- hexagonal GdAgGe in P-62m: r2SCANh volume of the unit cell (Z = 3) 189.9 Å³, volume per atom 21.10 Å³
- rhombohedral TlSbO3 in R-3: rev-vdW-DF2 volume of the conventional unit cell (hexagonal axes, Z = 6) 542.7 Å³
- Ti2Fe2In in P4/mbm: PBEsol cell volume V 146.9 Å³, number of atoms in the cell 10
- CrTe2 in Pa-3: HSE06 (remark: doubtful) conventional cell volume 320.8 Å³, number of atoms in the cell 12
- tetragonal Be12Pt in I4/mmm: PET-OMat-S (machine-learned potential) unit-cell volume (Z = 2) 219.1 Å³
- orthorhombic Ru3PtCu2Al2 in Fmmm: BEEF-vdW unit-cell volume 434.6 Å³, number of formula units Z 4
- trigonal ordered SnSe0.5Te1.5 in P3m1: r2SCAN+rVV10 volume of the conventional unit cell 182.4 Å³, number of atoms in the cell 6, volume per atom 30.40 Å³
- cubic MgTaCoOs in F-43m: r2SCAN unit cell volume (Z = 4) 233.0 Å³